DFT results

compound; symmetry; method; result
tetralithium orthosilicate; P-1, No. 2; DFT-PBEsol; cell volume V (Z = 2) 164.8 Å³
Al₄RuTi; Cmmm, No. 65; MS1; cell volume V (Z = 2) 220.3 Å³
Ga₃KF₈; P4/nmm, No. 129; r²SCAN+rVV10; "cell volume V 326.4 Å³; number of formula units Z 2"
MgHgCdO₃; Cc, No. 9; DFT-r2SCAN; "cell volume V 362.3 Å³; number of atoms in the cell 24"
AlK₂Cl₄F; P4/mmm, No. 123; r²SCAN+rVV10; cell volume V (Z = 1) 192.2 Å³
ThCaBr₆; Pmma, No. 51; SevenNet-0+D3(BJ) (machine-learned potential); cell volume V (16 atoms) 461.0 Å³
B2 YRh; Pm-3m; DFT-r2SCAN; cell volume V (Z = 1) 39.84 Å³
Zr3TeSe3S2; R3; DFT-PBEsol; cell volume V (hexagonal axes, 27 atoms) 681.6 Å³
Tl₂CaAs₂; P6₃/mmc, No. 194; optPBE-vdW; cell volume V (10 atoms) 299.8 Å³
Cu₂ScCaGe₂; P-3m1, No. 164; optB86b-vdW; "cell volume V 108.3 Å³; number of formula units Z 1"
KSb₅S₈; Pc, No. 7; r²SCAN0; cell volume V (Z = 4) 1535 Å³
RuYSi; Pnma, No. 62; DFT-r2SCAN; "cell volume V (Z = 4) 214.3 Å³; volume per atom 17.86 Å³"
MoW₅N₆; P3m1, No. 156; MACE-MPA-0 (machine-learned potential); "cell volume V 142.3 Å³; number of formula units Z 1"
10H-silicon carbide; P3m1, No. 156; DFT-PBEsol; "cell volume V 207.0 Å³; number of atoms in the cell 20; volume per atom 10.35 Å³"
Co₉NbWTi; P4mm, No. 99; MACE-MPA-0 (machine-learned potential); "cell volume V 142.6 Å³; number of formula units Z 1"
Cu₉Au₂Al; P-3m1, No. 164; DFT-r2SCAN; "cell volume V 153.2 Å³; number of atoms in the cell 12; volume per atom 12.77 Å³"
antiperovskite InSc₃N; Pm-3m, No. 221; DFT-r2SCAN; "cell volume V 88.94 Å³; number of atoms in the cell 5"
Ta2MoCN2; Amm2; rev-vdW-DF2; cell volume V (12 atoms) 135.6 Å³
Ag6Al5Si6BO24; P2; DFT-HSE06; "cell volume V 732.5 Å³; number of formula units Z 1; volume per atom 17.44 Å³"
Y5ScAl6; Immm; DFT-r2SCAN; cell volume V (24 atoms) 543.4 Å³
Al₂PAs; R3m, No. 160; PET-OMAD-S (machine-learned potential); "cell volume V (hexagonal axes) 519.2 Å³; number of formula units Z 6; volume per atom 21.64 Å³"
SnHgCuNaSe₄; I-4, No. 82; DFT-HSE06; "cell volume V (16 atoms) 441.4 Å³; volume per atom 27.59 Å³"
WCr₃Sb₈; P422, No. 89; DFT-r2SCAN; "cell volume V 262.2 Å³; number of formula units Z 1"
Ga2AlInAs2BiSb; Pm; PET-MAD-S 1.6 (machine-learned potential); "cell volume V 223.3 Å³; number of atoms in the cell 8"
CuNOF₄; Cc, No. 9; HSEsol; "cell volume V (Z = 4) 359.5 Å³; volume per atom 12.84 Å³"
In15IrTaV15O64; P1; DFT-r2SCAN; "cell volume V 1068 Å³; number of atoms in the cell 96"
TaZn2Al; P4/mmm; DFT-r2SCAN; cell volume V (Z = 1) 59.60 Å³
Zn₂SrGe₂; I4/mmm, No. 139; DFT-r2SCAN; "cell volume V 202.9 Å³; number of formula units Z 2"
NiIr₆Ru; P4/mmm, No. 123; DFT-r2SCAN; cell volume V (8 atoms) 109.8 Å³
TaB₃; C2/m, No. 12; HSE03+SOC; "cell volume V (16 atoms) 156.6 Å³; volume per atom 9.789 Å³"
Pb₅C₄Ge; P3m1, No. 156; r²SCAN+rVV10; "cell volume V 207.4 Å³; number of atoms in the cell 10"
WO3; Pna21; r²SCAN+D4; cell volume V (Z = 4) 210.9 Å³